First-principles data

## OPb3Zr5 [P6_3/mcm]
r²SCAN results
square root of the per-axis mean-square displacement (MSD) of Zr at 0 K: 0.038 Å
square root of the per-axis mean-square displacement (MSD) of Pb at 0 K: 0.030 Å
square root of the per-axis mean-square displacement (MSD) of O at 0 K: 0.068 Å

## GeLaNRu2 [Cmcm]
r²SCAN results
bulk modulus B: 172 GPa

## As4Ca2YZr [P2/m]
r²SCAN results
real permittivity ε′ at 633 nm: 3.8
imaginary relative permittivity (2nk) at 633 nm: 10

## CdO6Rb2Se2 [R-3m], Cd-on-Rb antisite, in the growth that favours it most
r2SCAN with HSE06 band edges results
E_form at the VBM (q = +1): -0.63 eV
E_form at the VBM (q = 0): 2.28 eV
E_form at the VBM (q = -1): 5.66 eV